cryolite-type ScNa3F6 / r²SCAN / conventional cell volume (Z = 2): 257.8 Å³ / volume per atom: 12.89 Å³
InHBr in C2/m / GGA-PBEsol / conventional cell volume (Z = 4): 345.2 Å³ / volume per atom: 28.77 Å³
Ta2YLaO8 in P2 / GGA-PBEsol / conventional cell volume (12 atoms): 154.2 Å³ / volume per atom: 12.85 Å³
Pb2SnSe3 in Pmmm / MACE-MPA-0 (machine-learned potential) / conventional cell volume: 314.5 Å³ / number of formula units Z: 2
RuSi2 in Fm-3m / GGA-PBE / conventional cell volume (Z = 4): 184.2 Å³ / volume per atom: 15.35 Å³
NH4GaBr2 in P1 / r²SCAN / conventional cell volume (8 atoms): 135.1 Å³
InCu5Sb in P4/mmm / r²SCAN+rVV10 / conventional cell volume (Z = 1): 106.6 Å³
Sc2SbAsSe6 in Pm / WC / conventional cell volume (10 atoms): 249.8 Å³
ZrNI in P21/m / r²SCAN+rVV10 / conventional cell volume (12 atoms): 285.0 Å³ / volume per atom: 23.75 Å³
Nb2LiS4 in P-3m1 / r²SCAN / conventional cell volume: 124.3 Å³ / number of formula units Z: 1
Mg2CdS3 in Cc / PET-OMAD-S (machine-learned potential) / conventional cell volume: 557.4 Å³ / number of formula units Z: 4 / volume per atom: 23.22 Å³
SrAs3 in C2/m / r²SCAN / conventional cell volume (16 atoms): 415.8 Å³
NbK2O3F in I4mm / HSE / conventional cell volume (14 atoms): 215.4 Å³
AlNiRhMn in Pmmm / DFT-LDA / conventional cell volume (4 atoms): 48.86 Å³
KIF4 in C2/m / PBE0 / conventional cell volume: 255.5 Å³ / number of atoms in the cell: 12
CsAg2Te2 in P-1 / r²SCAN / conventional cell volume (Z = 4): 698.4 Å³
Zr5SnB8Bi in P3m1 / r²SCAN+rVV10 / conventional cell volume: 202.9 Å³ / number of formula units Z: 1
Mg2NCl in R-3m / GGA-PBEsol / conventional cell volume (hexagonal axes, 12 atoms): 166.5 Å³
Sr4CaTe5 in I4/mmm / r²SCAN / conventional cell volume (20 atoms): 734.2 Å³
In15AuSe16S8 in Cm / r²SCAN+rVV10 / conventional cell volume (80 atoms): 2567 Å³
InPdY in P-62m / TM / conventional cell volume (9 atoms): 192.4 Å³
βII-VLi3O4 / GGA-PBE / conventional cell volume (Z = 2): 173.8 Å³
C2GeSi in P3m1 / DFT-LDA / conventional cell volume: 92.73 Å³ / number of formula units Z: 2
Cr2Li2O7 in C2/m / r²SCAN / conventional cell volume: 277.2 Å³ / number of atoms in the cell: 22 / volume per atom: 12.60 Å³